First-principles data

CrGa₁₂Al₆ (space group P-1, no. 2) by r2SCAN -> per-atom electron population of the occupied Al(3p) states 2.0, aluminum 3p band centre (filled states only, Fermi level at zero) -4.40 eV
cubic hafnium tungstate, conduction electrons by HSE06 with spin–orbit coupling -> Seebeck coefficient at 600 K and a carrier concentration of 1e+18 cm⁻³ -761 μV K⁻¹, Seebeck coefficient at 600 K and a carrier concentration of 1e+19 cm⁻³ -563 μV K⁻¹, Seebeck coefficient at 600 K and a carrier concentration of 1e+20 cm⁻³ -364 μV K⁻¹, Seebeck coefficient at 600 K and a carrier concentration of 1e+21 cm⁻³ -158 μV K⁻¹
Y2MnFe2 (space group Pmmn) by r2SCAN -> free-carrier plasma frequency 1.69 eV, √⟨v_F²⟩ 1.75 ×10⁵ m/s, ρ·λ 35.7 ×10⁻¹⁶ Ω m², min. plasma freq. 1.22 eV, ħω_p (max) 2.34 eV, electrical resistivity times electron mean free path (ρ·λ) for transport along the best axis 22.6 ×10⁻¹⁶ Ω m²
cesium triiodide (CsI₃) (space group Pnma, no. 62) by r2SCAN+rVV10 -> ΔE(VB1–VB2) 0.00 eV
SrCa₂LaAu₄ (space group R-3m, no. 166) by r2SCAN -> optical absorption per unit volume of a small spherical particle in water between 400 and 700 nm 37 μm²/μm³, optical absorption per unit volume of a small spherical particle in water between 700 and 1350 nm 6.8 μm²/μm³
BaAgSb (space group P6₃/mmc, no. 194), Sb interstitial by r2SCAN+rVV10 with HSE06 band edges (remark: further charges may be stable) -> E(0/−) - E_VBM 0.01 eV, E_CBM - E(0/−) 0.50 eV, E(−/2−) - E_VBM 0.41 eV, E_CBM - E(−/2−) 0.09 eV
sodium hexanitroiridate(III) (Na₃Ir(NO₂)₆) (space group R-3m, no. 166), conduction electrons by HSE06 with spin–orbit coupling (remark: The electrons are so heavy that they may hop rather than move in bands, which the calculation assumes) -> maximum PF/τ at room temperature 12 ×10¹⁰ W/(m K² s), maximum PF/τ at 600 K 10 ×10¹⁰ W/(m K² s), maximum PF/τ at 900 K 8.3 ×10¹⁰ W/(m K² s)
Ba₅P₂O₂ (space group Ima2, no. 46) by r2SCAN+rVV10 -> average on-site force constant of Ba 76 N/m, average on-site force constant of P 58 N/m, average on-site force constant of O 76 N/m
Sr₂CuO₂Br (space group R-3m, no. 166) by r2SCAN -> per-atom electron population of the occupied Cu(3d) states 9.5, occupied Cu 3d band centre relative to the VBM -1.21 eV, per-atom electron population of the occupied O(2p) states 5.3, occupied O 2p band centre relative to the VBM -2.61 eV, per-atom electron population of the occupied Br(4p) states 5.7, occupied Br 4p band centre relative to the VBM -3.42 eV
Cs₂LiAlAs₂ (space group Ibam, no. 72) by r2SCAN+rVV10 shifted to the HSE06 gap -> refractive index at 589 nm for light polarized along a 2.86, index of refraction along b at a wavelength of 589 nm 2.76, refractive index nc at 589 nm 2.97
LaPd₆Ga₄ (space group P-6m2, no. 187) by r2SCAN -> L* 78, a* value -1, CIELAB b* (+ yellow, − blue) 1, colour coordinate C* (CIELAB) 1
Er₂FeGa₈ (space group P4/mmm, no. 123) by r2SCAN (remark: metallic, and in good metals electrons carry most of the heat) -> Pugh's ratio B/G 1.55, longitudinal acoustic velocity 4.32 km s⁻¹, shear wave velocity 2.54 km s⁻¹, average elastic wave velocity vm 2.82 km s⁻¹, Debye temp. 323 K, minimum lattice thermal conductivity 0.77 W/mK
Cu₂PtRuO₅ (space group P2/m, no. 10) by r2SCAN -> ΔEf -0.81 eV/atom
RbMnAs (space group P4/nmm, no. 129) by r2SCAN -> mean-field estimate of the ordering temperature 1020 K, Curie–Weiss temperature -1750 K, spin-wave bandwidth 115 meV, spin-wave velocity along the slowest direction 9.9 km s⁻¹
Mo₂N(001)/cubic HfO₂(111) interface by r2SCAN+rVV10 (remark: this method failed a lab check: work of separation) -> work of separation per unit area 1.86 J/m²
ZnGa4P4S (space group R3m) by HSE06 -> calculated smallest direct gap 2.40 eV
Y₆MoO₁₂ (space group R-3, no. 148) by r2SCAN -> average linear coefficient of thermal expansion (CTE) at 100 K 4.2 ×10⁻⁶ K⁻¹, average linear coefficient of thermal expansion (CTE) at 200 K 7.3 ×10⁻⁶ K⁻¹, average linear coefficient of thermal expansion (CTE) at room temperature 8.7 ×10⁻⁶ K⁻¹, average linear coefficient of thermal expansion (CTE) at 400 K 9.4 ×10⁻⁶ K⁻¹, average linear coefficient of thermal expansion (CTE) at 500 K 9.8 ×10⁻⁶ K⁻¹, average linear coefficient of thermal expansion (CTE) at 700 K 10.1 ×10⁻⁶ K⁻¹
C₁₃H₉F₂NO (space group P-1, no. 2) by r2SCAN+rVV10 -> E above hull 257 meV/atom, cohesion energy 5.28 eV/atom, crystallographic density Dx 1.63 g/cc
Ba₄CdTe₅ (space group I4/mmm, no. 139), constrained to the Ba₄SrTe₅ lattice by HSE06 -> lowest optical-branch frequency at the BZ center (negative for an imaginary mode) -88.62 cm^-1
MgFe₅Rh₆ (space group Immm, no. 71) by r2SCAN -> ΔEf -0.31 eV/atom
Sr₄AgGa (space group P4/mmm, no. 123) by r2SCAN -> free-carrier plasma frequency 2.87 eV, √⟨v_F²⟩ 4.92 ×10⁵ m/s, ρ·λ 32.1 ×10⁻¹⁶ Ω m², min. plasma freq. 1.52 eV, ħω_p (max) 3.35 eV, electrical resistivity times electron mean free path (ρ·λ) for transport along the best axis 23.7 ×10⁻¹⁶ Ω m²
C₃H₁₀CdNO₇P (space group Cc, no. 9) by r2SCAN+rVV10 -> electric field gradient Vzz at P 1.13 ×10²¹ V/m², P-site field-gradient asymmetry parameter 0.89
K₂PdTe₂ (space group Cmc2₁, no. 36) by LDA (remark: doubtful: it includes the strain energy of another functional's geometry) -> ΔEf -0.78 eV/atom
BaSrCu₃CmO₇ (space group Pmm2, no. 25) by r2SCAN+U -> ΔEf -2.04 eV/atom